MoCaF₅ in C2/c, No. 15
functional: r2SCAN+U
mean vibrational wavenumber of the Ca sublattice: 226 1/cm
mean vibrational wavenumber of the Mo sublattice: 237 1/cm
mean vibrational wavenumber of the F sublattice: 273 1/cm

Cu3Mg2SbO6 in R-3c
functional: DFT-r2SCAN
mean vibrational wavenumber of the Cu sublattice: 162 1/cm
mean vibrational wavenumber of the Mg sublattice: 331 1/cm
mean vibrational wavenumber of the Sb sublattice: 241 1/cm
mean vibrational wavenumber of the O sublattice: 487 1/cm

MoMg₂O₄ in P4₁22, No. 91
functional: r2SCAN+U
mean vibrational wavenumber of the Mg sublattice: 337 1/cm
mean vibrational wavenumber of the Mo sublattice: 237 1/cm
mean vibrational wavenumber of the O sublattice: 455 1/cm

GaZn₂O₂N in Cmc2₁, No. 36
functional: DFT-r2SCAN
mean vibrational wavenumber of the Zn sublattice: 183 1/cm
mean vibrational wavenumber of the Ga sublattice: 242 1/cm
mean vibrational wavenumber of the O sublattice: 447 1/cm
mean vibrational wavenumber of the N sublattice: 600 1/cm

Cs₄SiTe₄ in P4̄3n, No. 218
functional: r2SCAN+rVV10
mean vibrational wavenumber of the Cs sublattice: 52 1/cm
mean vibrational wavenumber of the Si sublattice: 315 1/cm
mean vibrational wavenumber of the Te sublattice: 80 1/cm

Mn4Si7 in P-4c2
functional: DFT-r2SCAN
mean vibrational wavenumber of the Mn sublattice: 301 1/cm
mean vibrational wavenumber of the Si sublattice: 328 1/cm

PdY in Cmcm, No. 63
functional: DFT-r2SCAN
mean vibrational wavenumber of the Y sublattice: 126 1/cm
mean vibrational wavenumber of the Pd sublattice: 99 1/cm

ordered Mg₀.₂₅Zn₀.₇₅Se in I4̄2m, No. 121
functional: DFT-r2SCAN
mean vibrational wavenumber of the Mg sublattice: 256 1/cm
mean vibrational wavenumber of the Zn sublattice: 144 1/cm
mean vibrational wavenumber of the Se sublattice: 154 1/cm

ScCo2Si2 in I4/mmm
functional: DFT-r2SCAN
mean vibrational wavenumber of the Sc sublattice: 185 1/cm
mean vibrational wavenumber of the Co sublattice: 251 1/cm
mean vibrational wavenumber of the Si sublattice: 366 1/cm

AtCl3 in Cmc21
functional: r2SCAN+rVV10
mean vibrational wavenumber of the At sublattice: 83 1/cm
mean vibrational wavenumber of the Cl sublattice: 151 1/cm

CrBeLa₃S₇ in P6₃, No. 173
functional: DFT-r2SCAN
mean vibrational wavenumber of the La sublattice: 105 1/cm
mean vibrational wavenumber of the Be sublattice: 457 1/cm
mean vibrational wavenumber of the Cr sublattice: 224 1/cm
mean vibrational wavenumber of the S sublattice: 231 1/cm

BaAg2O4 in I41/a
functional: DFT-r2SCAN
mean vibrational wavenumber of the Ag sublattice: 197 1/cm
mean vibrational wavenumber of the Ba sublattice: 103 1/cm
mean vibrational wavenumber of the O sublattice: 408 1/cm

SrAl2Te4 in P4/nbm
functional: r2SCAN+rVV10
mean vibrational wavenumber of the Sr sublattice: 87 1/cm
mean vibrational wavenumber of the Al sublattice: 279 1/cm
mean vibrational wavenumber of the Te sublattice: 99 1/cm

ZrP₂O₆F₂ in P3̄m1, No. 164
functional: r2SCAN+rVV10
mean vibrational wavenumber of the Zr sublattice: 234 1/cm
mean vibrational wavenumber of the P sublattice: 665 1/cm
mean vibrational wavenumber of the O sublattice: 503 1/cm
mean vibrational wavenumber of the F sublattice: 375 1/cm

SrGeOSe₂ in P2₁2₁2₁, No. 19
functional: DFT-r2SCAN
mean vibrational wavenumber of the Sr sublattice: 102 1/cm
mean vibrational wavenumber of the Ge sublattice: 251 1/cm
mean vibrational wavenumber of the O sublattice: 467 1/cm
mean vibrational wavenumber of the Se sublattice: 129 1/cm

chalcopyrite BeSiN₂
functional: DFT-r2SCAN
mean vibrational wavenumber of the Be sublattice: 623 1/cm
mean vibrational wavenumber of the Si sublattice: 548 1/cm
mean vibrational wavenumber of the N sublattice: 684 1/cm

Co3CuN in Pm-3m
functional: DFT-r2SCAN
mean vibrational wavenumber of the Co sublattice: 211 1/cm
mean vibrational wavenumber of the Cu sublattice: 151 1/cm
mean vibrational wavenumber of the N sublattice: 633 1/cm

α-WC
functional: DFT-r2SCAN
mean vibrational wavenumber of the W sublattice: 211 1/cm
mean vibrational wavenumber of the C sublattice: 638 1/cm

Zr₃CrS₈ in R3̄m, No. 166
functional: r2SCAN+rVV10
mean vibrational wavenumber of the Cr sublattice: 183 1/cm
mean vibrational wavenumber of the Zr sublattice: 145 1/cm
mean vibrational wavenumber of the S sublattice: 243 1/cm

WAlO₄ in P2₁/c, No. 14
functional: r2SCAN+U
mean vibrational wavenumber of the Al sublattice: 388 1/cm
mean vibrational wavenumber of the W sublattice: 187 1/cm
mean vibrational wavenumber of the O sublattice: 496 1/cm

VSnS₃ in Pnma, No. 62
functional: r2SCAN+rVV10
mean vibrational wavenumber of the Sn sublattice: 88 1/cm
mean vibrational wavenumber of the V sublattice: 181 1/cm
mean vibrational wavenumber of the S sublattice: 236 1/cm

SrP₃ in C2/m, No. 12
functional: DFT-r2SCAN
mean vibrational wavenumber of the Sr sublattice: 110 1/cm
mean vibrational wavenumber of the P sublattice: 275 1/cm

ZrRbS₂F in P2₁/m, No. 11
functional: r2SCAN+rVV10
mean vibrational wavenumber of the Rb sublattice: 83 1/cm
mean vibrational wavenumber of the Zr sublattice: 173 1/cm
mean vibrational wavenumber of the S sublattice: 236 1/cm
mean vibrational wavenumber of the F sublattice: 258 1/cm

Ni₂ZrMgSb₂ in I4̄2d, No. 122
functional: DFT-r2SCAN
mean vibrational wavenumber of the Mg sublattice: 230 1/cm
mean vibrational wavenumber of the Zr sublattice: 183 1/cm
mean vibrational wavenumber of the Ni sublattice: 189 1/cm
mean vibrational wavenumber of the Sb sublattice: 144 1/cm

MgGaAlO4 in P4122
functional: DFT-r2SCAN
mean vibrational wavenumber of the Mg sublattice: 370 1/cm
mean vibrational wavenumber of the Ga sublattice: 245 1/cm
mean vibrational wavenumber of the Al sublattice: 450 1/cm
mean vibrational wavenumber of the O sublattice: 495 1/cm